Compound, Space group, Functional, Result
rhombohedral Fr₂TiTe₃O₁₂, R3̄m, r2SCAN, nearest-neighbour bond length d(Te–O) 1.87 angstrom; nearest-neighbour bond length d(Ti–O) 1.95 angstrom; nearest-neighbour bond length d(Fr–O) 3.14 angstrom
tetragonal Ca₄Co₃In₁₆, P4/mmm, r2SCAN, density of states at the Fermi energy 0.41 per eV per atom